At the SCAN level, orthorhombic Ag4Au4Sn (space group Imm2) (remark: doubtful: it includes the strain energy of another functional's geometry) shows an energy of mixing from Au8Sn and Ag8Sn in the I4/mmm structure of -66.53 meV/atom.